We ran r2SCAN + SOC on MgNi4Ag (F-43m) and found that its orbital moments (spins along a, Ni) is 0.033 μB.

When electrons in MgSb2Se4 (C2/m) is calculated with HSE06 + SOC, the Seebeck coefficient at 600 K (doping 1e+18 per cm³) is -451 μV/K, the Seebeck coefficient at 600 K (doping 1e+19 per cm³) is -260 μV/K and the Seebeck coefficient at 600 K (doping 1e+20 per cm³) is -118 μV/K.

When tetragonal lithium cadmium gallium sulfide LiCd<sub>2</sub>GaS<sub>4</sub> (I-4) (+4.5% isotropic strain within the (001) plane) is calculated with HSE06, the strain normal to the (001) plane is -5.918 %.

We ran r2SCAN+rVV10 on a hexagonal molybdenum disulfide (0001)/tetragonal tin monoxide (001) stack and found that its work of separation is 0.279 J/m², its shortest distance across is 3.81 Å and its interface dipole is 0.327 eV.

When orthorhombic La-Ni-Cu compound La<sub>3</sub>Ni<sub>2</sub>Cu<sub>3</sub> (Cmcm) is calculated with r²SCAN, the mean Bader basin volume (La) is 23.5 Å³, the mean Bader basin volume (Ni) is 19.1 Å³ and the mean Bader basin volume (Cu) is 20.2 Å³.

When triclinic copper(II) metavanadate (P-1) is calculated with PBEsol, the volume is 12.7 Å³ per atom.

When tetragonal Sc-Co-Ni compound ScCo<sub>2</sub>Ni<sub>4</sub> (I4/mmm) is calculated with r2SCAN + SOC, the spin magnetisation is 0.73 T.

We ran r²SCAN on tetragonal Mn-Co-Ni-Cu compound Mn<sub>2</sub>CoNi<sub>4</sub>Cu (I4/mmm) and found that its largest atomic moment is 3.58 μB, its magnetisation is 1.47 T, its size of the spin polarisation at Fermi level is 52 % and its lead of parallel spins over the best other order is 35 meV per magnetic atom.

When a tetragonal zinc gallium selenide (100)/tetragonal Ga<sub>2</sub>AsP(001) [zincblende (100)] stack is calculated with r2SCAN+rVV10, the work of separation is 0.494 J/m², the shortest distance across is 2.46 Å and the interface dipole is 0.499 eV.

We ran r2SCAN+rVV10 with HSE06 band edges on a vertical mercuric iodide/MoSSe heterostructure of monolayers (remark: this method failed a lab check: barrier for holes) and found that its hole barrier from the lower sheet into the upper is 0.848 eV.

When orthorhombic CH<sub>10</sub>AlFN<sub>2</sub>O<sub>6</sub>P<sub>2</sub> (Cmcm) is calculated with r2SCAN+rVV10, the electron density of states mass is 0.57 m_e, the effective density of conduction states at 300 K is 1.1e+19 per cm³, the distance to the next conduction band is 1.74 eV, the hole mass is 11 m_e, the hole density of states mass is 13 m_e and the effective density of valence states at 300 K is 1.2e+21 per cm³.

We ran r²SCAN on tetragonal V-Ni-Pd compound VNi<sub>6</sub>Pd (P4/mmm) and found that its mean interband ε2 from 800 to 2500 nm is 74.

We ran r2SCAN+U+rVV10 on monoclinic rubidium zinc titanium chloride RbZnTiCl<sub>6</sub> (C2) and found that its electron density of states mass is 19 m_e, its effective density of conduction states at 300 K is 2.1e+21 per cm³, its distance to the next conduction band of its spin is 0.07 eV, its hole density of states mass is 18 m_e, its effective density of valence states at 300 K is 1.9e+21 per cm³ and its distance to the next valence band of its spin is 1.53 eV.

When tetragonal Co-Sn compound Co<sub>8</sub>Sn (I4/mmm) is calculated with r²SCAN, the largest atomic moment is 1.90 μB, the magnetisation is 1.55 T, the size of the spin polarisation at Fermi level is 50 % and the lead of parallel spins over the best other order is 149 meV per magnetic atom.

We ran r2SCAN+rVV10 on tetragonal thallium indium gallium telluride Tl<sub>2</sub>InGaTe<sub>4</sub> (I-42m) and found that its mean electron effective mass is 0.19 electron masses.

When monoclinic potassium antimonide KSb<sub>2</sub> (C2/m) is calculated with r2SCAN and r2SCAN+rVV10, the electronic permittivity is 13.2, the ionic permittivity is 5.08, the refractive index is 3.64, the birefringence is 1.810, the reflectance below the gap is 0.324 and the electronic polarisability is 20.2 Å³ per formula unit.